DFT results

We ran r²SCAN+rVV10 on C6H24B2CrN2 (C2/c, no. 15) and found that its elastic tensor component C11 is 22.9 GPa, its elastic tensor component C12 is 7.0 GPa, its elastic tensor component C13 is 3.2 GPa, its elastic tensor component C22 is 21.7 GPa, its elastic tensor component C23 is 8.2 GPa and its elastic tensor component C33 is 18.5 GPa.